## TiCo4Ge3 [P4/mmm], (112)-oriented surface, slab: large
r²SCAN results
adsorption energy of O by r2SCAN: -1.18 eV

## Mo2GeB2 [P4/mbm], slab: large
r²SCAN results
remark: −1.20 eV on another face
adsorption energy of O by r2SCAN: -0.93 eV

## Hf3ZrN4 [P63/mmc], (10-10) surface
r²SCAN results
adsorption energy of O by r2SCAN: -2.872 eV